First-principles data

monoclinic Mg2Cd2Te3Se [C2] was studied in r2SCAN+rVV10 and r2SCAN, where its frequency of the most intense Raman mode equals 58 cm⁻¹, its strongest Raman peak area as % of total spectral area equals 41, its scattering efficiency of the strongest Raman-active phonon equals 340 ×10⁻⁹ per cm per sr, its Raman scattering efficiency dS/dΩ summed over all modes equals 840 ×10⁻⁹ per cm per sr and its average high-frequency dielectric constant ε_∞ equals 5.85.
CaSnO3 [Pnma] was studied in r²SCAN, where its frequency of the most intense Raman mode equals 362 cm⁻¹, its strongest Raman peak area as % of total spectral area equals 37, its scattering efficiency of the strongest Raman-active phonon equals 67 ×10⁻⁹ per cm per sr, its Raman scattering efficiency dS/dΩ summed over all modes equals 180 ×10⁻⁹ per cm per sr and its average high-frequency dielectric constant ε_∞ equals 3.94.